Simulation summary

According to r2SCAN, Zn₂NiSc₃ (P4/mmm, tetragonal) has an electrical resistivity along the a axis at room temperature of 24 micro-ohm cm and a c-axis resistivity at room temperature of 33 micro-ohm cm.
According to PBEsol with spin–orbit coupling, Ti4MoIr3 (I4/mmm) has an electrical resistivity along the a axis at room temperature of 33 micro-ohm cm and a c-axis resistivity at room temperature of 66 micro-ohm cm.
At the r2SCAN level, Pd₂ThSi₂ (I4/mmm, tetragonal) shows an electrical resistivity along the a axis at room temperature of 25 micro-ohm cm and a c-axis resistivity at room temperature of 12 micro-ohm cm.
According to r2SCAN, Y2CuGa3 (P3m1) has an electrical resistivity along the a axis at room temperature of 24 micro-ohm cm and a c-axis resistivity at room temperature of 100 micro-ohm cm.